DFT results

compound, space group, theory, result
Na5LiMn2(CO3)2(PO4)2, Pm, r2SCAN+U shifted to the HSE06 gap, refractive index at 589 nm (along b) 1.55; refractive index at 589 nm (perpendicular to the bc plane) 1.61; refractive index at 589 nm (along c) 1.62
RbAg2SbS4, "I-42m, No. 121", r2SCAN+rVV10 shifted to the HSE06 gap, refractive index at 589 nm (across c) 2.75; refractive index at 589 nm (along c) 2.50
La2MgMnO6, "R-3, No. 148", r2SCAN+U shifted to the HSE06 gap, refractive index at 589 nm (across c) 2.27; refractive index at 589 nm (along c) 2.23
Ag4HfSe4, "I-42m, No. 121", r2SCAN+rVV10 shifted to the HSE06 gap, refractive index at 589 nm (across c) 2.83; refractive index at 589 nm (along c) 2.80
BaCaBi4O8, "R3m, No. 160", r2SCAN shifted to the HSE06 gap, refractive index at 589 nm (across c) 2.44; refractive index at 589 nm (along c) 2.49
SrNiIrO6, "P312, No. 149", r2SCAN+U shifted to the HSE06 gap, refractive index at 589 nm (across c) 3.37; refractive index at 589 nm (along c) 2.75
NaAgCu2F8, I-4, r2SCAN shifted to the HSE06 gap, refractive index at 589 nm (across c) 0.88; refractive index at 589 nm (along c) 1.37
Ba2AgGaSe5, "Cmc21, No. 36", r2SCAN+rVV10 shifted to the HSE06 gap, refractive index at 589 nm (along a) 2.61; refractive index at 589 nm (along b) 2.71; refractive index at 589 nm (along c) 3.39
KBa4Sb3O, "I4/mcm, No. 140", r2SCAN+rVV10 shifted to the HSE06 gap, refractive index at 589 nm (across c) 3.26; refractive index at 589 nm (along c) 3.10
LaBiTe, "Pnma, No. 62", r2SCAN+rVV10 shifted to the HSE06 gap, refractive index at 589 nm (along a) 5.66; refractive index at 589 nm (along b) 4.60; refractive index at 589 nm (along c) 4.26
CsErSiS4, "P212121, No. 19", r2SCAN+rVV10 shifted to the HSE06 gap, refractive index at 589 nm (along a) 2.25; refractive index at 589 nm (along b) 2.21; refractive index at 589 nm (along c) 2.17
In2UMoO8, "Cmmm, No. 65", r2SCAN+U shifted to the HSE06 gap, refractive index at 589 nm (along a) 2.41; refractive index at 589 nm (along b) 2.08; refractive index at 589 nm (along c) 2.47
SrCaI4, "P2/m, No. 10", r2SCAN+rVV10 shifted to the HSE06 gap, refractive index at 589 nm (along a) 1.94; refractive index at 589 nm (along b) 1.96; refractive index at 589 nm (along c) 1.96
In2UBr6, "P21/c, No. 14", r2SCAN+U shifted to the HSE06 gap, refractive index at 589 nm (along b) 2.08
C14H15Cl2N3Zn, "P-1, No. 2", r2SCAN+rVV10 shifted to the HSE06 gap, refractive index at 589 nm (nearly perpendicular to the ac plane) 1.62; refractive index at 589 nm (at 8° from a) 1.87; refractive index at 589 nm (nearly perpendicular to the ab plane) 5.35
hexagonal perovskite BaNiO3, -, r2SCAN+U shifted to the HSE06 gap, refractive index at 589 nm (across c) 2.41; refractive index at 589 nm (along c) 2.72